Calculated properties

| Formula | Symmetry | Method | Atomic volume [Å³/atom] |
|---|---|---|---|
| Ta5MoCN5 | P3m1 | r2SCAN+SOC | 10.8 |